First-principles data

DFT-r2SCAN gives TaNbRu3 [Cmcm, orthorhombic] a lowest optical phonon at the zone centre (negative if imaginary) of 68.10 cm⁻¹.

DFT-PBEsol gives SrRhP [P-6m2, hexagonal] a lowest optical phonon at the zone centre (negative if imaginary) of 106.5 cm⁻¹.

DFT-HSE06 predicts that ZrGaCd2 [I4/mmm, tetragonal] has a lowest optical phonon at the zone centre (negative if imaginary) of 60.59 cm⁻¹.

DFT-PBEsol gives LiGaSSe [I2_12_12_1, orthorhombic] (-3% equibiaxial strain in (010)) a lowest optical phonon at the zone centre (negative if imaginary) of 83.09 cm⁻¹.

PET-MAD-S 1.6 (machine-learned potential) gives La2AlSi [P2_1/m, monoclinic] a lowest optical phonon at the zone centre (negative if imaginary) of 67.50 cm⁻¹.

DFT-r2SCAN predicts that Ag2CdSe4 [I4_1/a, tetragonal] (remark: doubtful: the cell's symmetry or starting geometry may have kept it from a lower structure) has a lowest optical phonon at the zone centre (negative if imaginary) of 26.95 cm⁻¹.

PET-OMat-S (machine-learned potential) gives CdHg4Se4Te [Imm2, orthorhombic] a lowest optical phonon at the zone centre (negative if imaginary) of 20.70 cm⁻¹.

DFT-PBEsol predicts that Pt2AuZn3 [P4/mmm, tetragonal] has a lowest optical phonon at the zone centre (negative if imaginary) of 46.17 cm⁻¹.

DFT-PBEsol gives Cd5S3SeTe [R3m] a lowest optical phonon at the zone centre (negative if imaginary) of 22.17 cm⁻¹, a mean lattice thermal conductivity at 300 K of 3.389 W/(m K), a lattice thermal conductivity across the c axis at 300 K of 4.038 W/(m K) and a mean lattice thermal conductivity at 300 K with a single isotope of each element of 3.458 W/(m K).

r2SCAN+D3(BJ) predicts that beta-V2O5 ((001) plane strained biaxially by +2.4%, remaining dimensions unchanged) has a lowest optical phonon at the zone centre (negative if imaginary) of 81.88 cm⁻¹.

DFT-r2SCAN gives SrNi2Ga5 [Immm, orthorhombic] a lowest optical phonon at the zone centre (negative if imaginary) of 50.01 cm⁻¹.

DFT-r2SCAN gives Ti2ZrNi4Sb4 [I-42m, tetragonal] a lowest optical phonon at the zone centre (negative if imaginary) of 103.9 cm⁻¹.

DFT-PBEsol predicts that Cd2Ga2O5 [R3m, rhombohedral] (lattice parameters set to Cd2In2O5 values) has a lowest optical phonon at the zone centre (negative if imaginary) of -116.6 cm⁻¹.

DFT-HSE06 predicts that InAl3As2Sb2 [R3m, rhombohedral] has a lowest optical phonon at the zone centre (negative if imaginary) of 41.72 cm⁻¹.

DFT (LDA) predicts that TaPt [P4/mmm, tetragonal] has a lowest optical phonon at the zone centre (negative if imaginary) of 124.9 cm⁻¹.

DFT-PBEsol predicts that Ti2CB [P-3m1, trigonal] has a lowest optical phonon at the zone centre (negative if imaginary) of 123.6 cm⁻¹, a resistivity from phonons at 300 K (in the basal plane) of 10.17 μΩ cm, a resistivity from phonons at 300 K (along c) of 29.88 μΩ cm, an electron-phonon coupling constant λ of 0.285 and an electrons' mean free path at 300 K of 11.42 nm.

PET-MAD-S 1.6 (machine-learned potential) gives chalcopyrite AgInTe2 a lowest optical phonon at the zone centre (negative if imaginary) of 27.12 cm⁻¹.

rev-vdW-DF2 gives tetradymite-type Bi2Se2Te a lowest optical phonon at the zone centre (negative if imaginary) of 42.85 cm⁻¹, a mean lattice thermal conductivity at 300 K of 1.775 W/(m K), a lattice thermal conductivity across the c axis at 300 K of 2.183 W/(m K), a lattice thermal conductivity along the c axis at 300 K of 0.959 W/(m K) and a mean lattice thermal conductivity at 300 K with a single isotope of each element of 1.784 W/(m K). Measurements on it find a thermal conductivity of 1.45 W/(m K) (total, n-type) and a thermal conductivity of 1.45 W/(m K) (n-type).

PET-OMAD-S (machine-learned potential) predicts that NbRu2Mo5 [I4/mmm, tetragonal] has a lowest optical phonon at the zone centre (negative if imaginary) of -85.91 cm⁻¹.

DFT-HSE06 gives K2Na2MgZn3P4 [Fmm2, orthorhombic] (ε = +3% along [100], all other strain components zero) a lowest optical phonon at the zone centre (negative if imaginary) of 89.86 cm⁻¹.

DFT-r2SCAN gives Ca2MgPd2 [Immm, orthorhombic] ((001) plane strained biaxially by +2.4%, remaining dimensions unchanged) a lowest optical phonon at the zone centre (negative if imaginary) of 93.05 cm⁻¹.

MACE-MPA-0 (machine-learned potential) gives LaPtAu2 [C2/c, monoclinic] a lowest optical phonon at the zone centre (negative if imaginary) of 24.38 cm⁻¹.

rev-vdW-DF2 predicts that Ti2MoRu [P4/mmm] has a lowest optical phonon at the zone centre (negative if imaginary) of 143.9 cm⁻¹.

DFT (LDA) gives AlSe [R-3m, rhombohedral] a lowest optical phonon at the zone centre (negative if imaginary) of 62.04 cm⁻¹.

Stillinger-Weber (force field) gives CdHg4Te5 [R3m, rhombohedral] a lowest optical phonon at the zone centre (negative if imaginary) of 22.51 cm⁻¹.

DFT-PBEsol gives Ga2Al3As3Sb2 [Imm2, orthorhombic] (+1.5% equibiaxial strain in (001)) a lowest optical phonon at the zone centre (negative if imaginary) of 50.08 cm⁻¹.

PET-OMAD-S (machine-learned potential) gives GeSi6C [P3m1, trigonal] a lowest optical phonon at the zone centre (negative if imaginary) of 65.89 cm⁻¹.

DFT-HSE06 predicts that In3Al2P4Sb [Imm2] (+0.8% uniaxial strain along [100]) has a lowest optical phonon at the zone centre (negative if imaginary) of 47.84 cm⁻¹.

PET-OMat-S+D3(BJ) (machine-learned potential) predicts that Be2SSe [P-4m2, tetragonal] (under 3 GPa) has a lowest optical phonon at the zone centre (negative if imaginary) of 179.9 cm⁻¹.

DFT-r2SCAN gives K3Ta2SbO9 [P-3m1, trigonal] a lowest optical phonon at the zone centre (negative if imaginary) of 158.4 cm⁻¹, a mean electronic relative permittivity of 4.410, a long-wavelength refractive index (mean over directions) of 2.100 and a birefringence (extraordinary less ordinary index) of -0.012.

DFT-r2SCAN gives Ga3YN4 [R3m, rhombohedral] a lowest optical phonon at the zone centre (negative if imaginary) of 42.27 cm⁻¹, a mean electronic relative permittivity of 6.298 and a long-wavelength refractive index (mean over directions) of 2.510.

DFT-PBEsol predicts that BaSiSe3 [C2/m, monoclinic] has a lowest optical phonon at the zone centre (negative if imaginary) of 33.80 cm⁻¹, a mean electronic relative permittivity of 6.501 and a long-wavelength refractive index (mean over directions) of 2.550.